First-principles data

Q: What does r²SCAN+rVV10 give for LaAsSe in I4/mmm?
A: The ε′(633 nm) is 0.55 and the imaginary part of the relative permittivity at 633 nm is 3.6.